tetragonal gadolinium dicarbide | PBE0 | spin moment of Gd: 6.96 μB
orthorhombic gadolinium orthoferrite | LDA | spin moment of Gd: 6.73 μB | spin moment of Fe: 0.81 μB